At the PET-OMat-S (machine-learned potential) level, AlIrLu (P-62m) shows a volume of 18.5 Å³ per atom.
At the DFT-r2SCAN level, LaCrAs2 (R-3m) shows a largest spin moment within a sphere of 3.12 μB.
At the DFT-r2SCAN level, Zn₂AuPtBa (I4mm) shows an energy of formation of -0.63 eV per atom.
According to DFT-HSE06, IrMgBa₂O₆ (P-3m1) has a calculated band gap of 1.78 eV.
According to r2SCAN+U, V₂CePbO₈ (I-4m2) has a density of 5.48 g/cm³ and an energy above competing phases of -3 meV/atom.
According to DFT-r2SCAN, Al4SiC4 (P63mc) has a bulk over shear modulus of 1.33, a longitudinal sound speed of 10.9 km/s, a transverse sound speed of 6.69 km/s, a mean sound speed of 7.38 km/s, a Debye temperature of 982 K and a minimum lattice thermal conductivity of 2.7 W/(m K).
At the r2SCAN+rVV10 with HSE06 band edges level, F substituting for S in Sb₂AsS₂ (C2/m) (4i Wyckoff site with reduced coordinates (0.4, 0, 0.07)) (remark: further charges may be stable) shows a transition level above valence band (+1/0) of 0.64 eV and a transition level below conduction band (+1/0) of 0.00 eV.
At the SevenNet-l3i5 (machine-learned potential) level, Ir₇Fe (Fm-3m) (under 10 GPa pressure) (remark: not the ground state) shows a lowest optical phonon at the zone centre (negative if imaginary) of 66.45 cm⁻¹.
At the DFT-HSE06 level, K4LiPu3O8 (R-3m) shows a calculated band gap of 0.60 eV.
According to DFT-r2SCAN, the (110) surface of Os₆La₄O₁₉ (I23) (top layer O, then La₂O₃ and, on the other side, top layer Os, then O) has a mean surface energy of 1.38 J/m² and a mean tensile surface stress averaged over directions of 0.7 N/m.
At the DFT-r2SCAN level, KNaCd3O4 (Cm) shows an energy above hull of 19 meV/atom, a cohesive energy of 3.11 eV/atom and a density of 5.12 g/cm³.
At the DFT-PBEsol level, VHfCS (P-6m2) (remark: without LO-TO splitting) shows a top optical phonon of 637 cm⁻¹.